Computed values

crystal	symmetry	theory	remark	net magnetic moment [μB per formula unit]
rhombohedral InV3O6	No. 146	PBEsol	another spin order may be lower	6.0
orthorhombic CdMg2Sb2	No. 73	r2SCAN	-	0.00
tetragonal HgMgS2	No. 115	r2SCAN	-	0.00
monoclinic SiS2	No. 14	HSE06+D3	-	0.00
cubic RhNbSb	No. 216	r²SCAN+rVV10	-	0.98
hexagonal Fe3Nb2Ge	No. 194	PBE	-	0.00
monoclinic V3TaO8	No. 12	r2SCAN	another spin order may be lower	4.00
tetragonal InCo2Y2	No. 127	PBE	-	0.93
monoclinic Ni3Pt4Ru2Fe3	No. 10	PBEsol	not the ground state	11.84
CaAlSiH	P3m1	r2SCAN	-	0.00
tetragonal FePbO2	No. 123	r2SCAN	another spin order may be lower	3.73
monoclinic Pt2Ir2Co3	No. 12	r2SCAN	-	7.39